DFT results

Ta2NbCN2 [Pm] was studied in r2SCAN+SOC, where its unit cell volume (6 atoms) equals 69.97 Å³ and its volume per atom equals 11.66 Å³.